DFT results

Calculations on intermetallic Ti₃Mo₅ (Imm2, no. 44) with r2SCAN+SOC yield an electronic DOS in a window of about ±0.2 eV centered on the Fermi energy of 1.084 states/eV per atom.

With PBE0+SOC, we obtain for zinc metasilicate (Amm2, no. 38) a lowest ω_opt(Γ) (< 0 if imaginary) of 88.67 cm-1.

Calculations on an I4/mmm Sm₂O₂Te(103)/R3̄m Bi₂Te₃(0001) junction with r2SCAN+rVV10 yield an interface separation energy of 0.41 J m-2 and a shortest distance across the interface of 3.10 angstrom.

With r²SCAN, we obtain for intermetallic Mg₆RhIn₂ (P6̄2m, no. 189) a CIELAB lightness L* of 87, an a* value of 2, a colour coordinate b* of 1 and a CIELAB chroma C* of 2.

With r²SCAN, we obtain for beta-thallous nitrate an occupation n_2p per O atom of 4.5 and a barycentre of the filled part of the O 2p band referenced to the valence band edge E_v of -3.09 eV.

With r²SCAN, we obtain for La₄Cu₂LiZnSi₄ (Imm2, no. 44) an average volume per atom of 22.2 A^3/atom.

Calculations on Ir substituting for Pt (site 2 of 2) in D022 VPt3 (I4/mmm) (1 in 24) with GGA-PBEsol yield a substitution energy E_sub of 0.25 eV.

Calculations on InAl2F9 (P321) (at 600 K) with r²SCAN yield a size of cubic forces relative to harmonic forces in per cent for classical thermal motion of 24, a percentage contribution of four-phonon processes to the scattering of heat-carrying phonons of 18 and a percentage of lattice thermal conductivity from wave-like tunnelling of 34.

Calculations on BaCr(PO₄)₂ (C2/m, no. 12) with HSE yield a calculated E_g (direct) of 1.92 eV.

With HSE06 + SOC, we obtain for electrons in Sr4Al6O12S (I-43m) a largest ratio of power factor to scattering time at 300 K of 2.7 ×10¹⁰ W/(m K² s), a largest ratio of power factor to scattering time at 600 K of 7.6 ×10¹⁰ W/(m K² s) and a largest ratio of power factor to scattering time at 900 K of 14 ×10¹⁰ W/(m K² s).

With r²SCAN, we obtain for the (011) surface of La7GdO12 (I212121) (ending in LaO2 over O, 2 La, O, LaO2 and La4O6, from the bulk band edges) a VBM depth below vacuum of 4.47 eV.

Calculations on an Al_Mg center in normal spinel magnesium orthotitanate (Fd3̄m, no. 227) with r2SCAN with HSE06 band edges (remark: further charges may be stable) yield a full width at half maximum of the emission band at 300 K for hole capture at charge 0 of 0.43 eV.

Calculations on copper cadmium vanadium oxide (CuCdVO₄) (Cmcm, no. 63) with r²SCAN yield a ρ_calc of 5.53 g/cc, a decomposition energy ΔE_d (compound minus competing phases) of 27 meV per atom and a cohesive energy E_c of 4.79 eV per atom.

Calculations on yttrium titanium nitride (YTi₂N₃) (I4/mmm, no. 139) with OFR2 yield an average volume per atom of 11.1 A^3/atom.

With r²SCAN, we obtain for zirconium rhodium aluminum germanide (Zr₃RhAl₃Ge₂) (P6̄2m, no. 189) an abs. cross section per particle volume (small sphere in water, 400–700 nm) of 12 μm²/μm³ and an abs. cross section per particle volume (small sphere in water, 700–1350 nm) of 4.5 μm²/μm³.

With HSE06+D3, we obtain for Hf₂Te₃SCl₄ (Cm, no. 8) an average volume per atom of 27.6 A^3/atom.